{"formula": "C20H12N4NiS8", "sg": "P-1, triclinic", "xc": "r²SCAN+rVV10", "energy above hull [meV/atom]": 320, "cohesive energy [eV/atom]": 4.99, "states at Fermi level [per eV per atom]": 0.11, "unenhanced Sommerfeld coefficient [mJ/(mol K²)]": 12.2, "density [g/cm³]": 1.87}